Computed values

C₄K₂N₄PdS₄ (space group P2₁/c)
functional: DFT (r2SCAN)
potassium 3p occupation number per atom: 6.0
occupied K 3p band center relative to the valence band maximum: -12.26 eV
palladium 4d occupation number per atom: 9.0
occupied Pd 4d band center relative to the valence band maximum: -1.87 eV
carbon 2p occupation number per atom: 2.1
occupied C 2p band center relative to the valence band maximum: -4.15 eV

LaNaNiO₆W (space group P2₁/m)
functional: r2SCAN+U
tungsten 5d occupation number per atom: 3.0
occupied W 5d band center relative to the valence band maximum: -4.43 eV
oxygen 2p occupation number per atom: 4.9
occupied O 2p band center relative to the valence band maximum: -2.47 eV